Computed values

We ran HSE on Mn₂FeWO₆ (P1, triclinic) and found that its largest unsigned sphere-projected magnetic moment among manganese sites is 4.18 μB and its largest unsigned sphere-projected magnetic moment among iron sites is 3.39 μB.
When Ba₃Rh₇Zn₂ (R3̄m, rhombohedral) is calculated with r²SCAN, the bandwidth of hyperbolic dispersion is 0.00 eV and the average interband dielectric loss factor ε″ over the 800–2500 nm band is 46.
When Gd5CuBi3 (P63/mcm) is calculated with r²SCAN+rVV10, the magnitude of the Bi quadrupole coupling constant is 113 MHz and the maximum bismuth nuclear quadrupole resonance (NQR) frequency is 18.5 MHz.
We ran r²SCAN on Sc₅NiRh₄ (P4/mmm, tetragonal) and found that its Sc 3d partial density of states at the Fermi level per eV per Sc atom is 0.31, its Ni 3d partial density of states at the Fermi level per eV per Ni atom is 0.59 and its Rh 4d partial density of states at the Fermi level per eV per Rh atom is 0.29.
When Rh₂Pt (P3̄m1, trigonal) is calculated with r²SCAN, the Drude plasma energy ħΩ_p is 8.32 eV, the square root of the mean-square Fermi velocity is 5.00 ×10⁵ m/s, the resistivity–mean free path product (ρλ) is 3.84 ×10⁻¹⁶ Ω m², the lowest free-carrier plasma energy is 7.54 eV, the highest plasma frequency ωp in any direction is 8.69 eV and the ρ0λ along the best axis is 3.59 ×10⁻¹⁶ Ω m².
We ran r²SCAN on Ba₂Sr₃Al₉ (R3̄m, rhombohedral) and found that its ρ × λ (worst axis) is 67.8 ×10⁻¹⁶ Ω m².
We ran r²SCAN on Sr₅Pd₂Zn₅ (C2/m, monoclinic) and found that its unscreened Drude plasma frequency ħω_p is 3.48 eV, its minimum Drude plasma frequency over polarization directions is 3.09 eV, its lowest bulk plasmon energy is 7.50 eV, its LSPR quality factor −ε′/ε″ (λ = 633 nm) is 0.93, its solar absorptance αs (opaque) is 33 % and its daylight transmittance of a 10 nm film is 46 %.
When a vacancy–H defect pair (V_Si–Hᵢ) in Si₂N₂O (Cmc2₁, orthorhombic) is calculated with r²SCAN (remark: v_Si–H_i(-3) may not be converged), the E(3-/2-) - E_VBM is 2.86 eV.